We ran LDA on trigonal As2 Ba1 O8 Zr1 (space group P-3, no. 147) and found that its unit cell volume (12 atoms) is 179.7 Å³. We ran GFN1-xTB (tight binding) on BP (space group P63/mmc) and found that its unit cell volume (4 atoms) is 62.98 Å³. When tetragonal Cd4 Se1 Te3 (space group P-4m2, no. 115) is calculated with PET-OMAD-S (machine-learned potential), the unit cell volume (8 atoms) is 261.1 Å³. When monoclinic Mn1 Ni1 Pd1 Pt1 (space group P2/m, no. 10) is calculated with PBEsol, the unit cell volume is 54.02 Å³ and the number of atoms in the cell is 4. We ran PBEsol on Heusler LuCu2In (space group Fm-3m) and found that its unit cell volume is 268.4 Å³ and its number of formula units Z is 4. When hexagonal B1 Ni3 Si2 Ti3 (space group P-62m, no. 189) is calculated with MACE-MPA-0 (machine-learned potential), the unit cell volume (Z = 1) is 110.8 Å³ and the volume per atom is 12.32 Å³. When rhombohedral Bi1 I1 Sr2 (space group R-3m, no. 166) is calculated with PBEsol, the unit cell volume (hexagonal axes, Z = 3) is 472.5 Å³. We ran PET-MAD (a learned potential that was trained on r2SCAN), at its own relaxed structure and not DFT's on A15 triniobium aluminide (space group Pm-3n, no. 223) and found that its unit cell volume is 140.2 Å³ and its number of atoms in the cell is 8. When UB12 (space group Fm-3m) is calculated with r2SCAN, the unit cell volume is 413.4 Å³ and the number of atoms in the cell is 52. We ran r2SCAN+rVV10 on 2H-SnS2 (space group P-3m1) and found that its unit cell volume (Z = 1) is 69.12 Å³. When rhombohedral F6 Mn1 W1 (space group R-3, no. 148) is calculated with r2SCAN, the unit cell volume (hexagonal axes, 24 atoms) is 339.6 Å³ and the volume per atom is 14.15 Å³. When orthorhombic Hg2 Ru6 Ta11 (space group Cmmm, no. 65) is calculated with r2SCAN, the unit cell volume (38 atoms) is 649.8 Å³ and the volume per atom is 17.10 Å³. When SiGe7N16 (space group R-3) is calculated with PBEsol, the unit cell volume (hexagonal axes) is 605.8 Å³, the number of atoms in the cell is 72 and the volume per atom is 8.414 Å³. We ran HSE06 on Ta2PdSi2 (space group Immm) and found that its unit cell volume (10 atoms) is 149.6 Å³ and its volume per atom is 14.96 Å³. When rhombohedral Lu3 Pb2 Sc1 Te2 (space group R-3m, no. 166) is calculated with r2SCAN, the unit cell volume (hexagonal axes, Z = 6) is 1357 Å³. We ran PET-OMat-S (machine-learned potential) on Al4As3P (space group P-43m) and found that its unit cell volume (8 atoms) is 182.7 Å³ and its volume per atom is 22.84 Å³. We ran r2SCAN+U on Mn8Al4B8PoO24S (space group P-42m) and found that its unit cell volume (Z = 1) is 546.5 Å³. We ran PBE on trigonal Ca1 Mg2 Sb2 (space group P-3m1, no. 164) and found that its unit cell volume (Z = 1) is 144.3 Å³. When monoclinic Bi1 P2 Se6 Tl1 (space group P2_1/c, no. 14) is calculated with r2SCAN+rVV10, the unit cell volume (Z = 4) is 1069 Å³. We ran PBEsol on trigonal Nb7 O30 W6 (space group P3, no. 143) and found that its unit cell volume is 566.0 Å³ and its number of formula units Z is 1. We ran r2SCAN on tetragonal Nb8 Pt1 Rh23 (space group P4/mmm, no. 123) and found that its unit cell volume is 463.7 Å³, its number of formula units Z is 1 and its volume per atom is 14.49 Å³. When monoclinic Ag1 Au1 S2 (space group C2/m, no. 12) is calculated with vdW-DF (remark: doubtful: it relaxed to a cell whose proportions differ from the given one's by over 8%), the unit cell volume is 187.2 Å³ and the number of atoms in the cell is 8. When Si2N2O (space group Cmc21) is calculated with PBEsol, the unit cell volume is 239.5 Å³ and the number of atoms in the cell is 20. We ran HSE06 on tetragonal B1 Mo1 W1 (space group P4/mbm, no. 127) and found that its unit cell volume (12 atoms) is 144.9 Å³.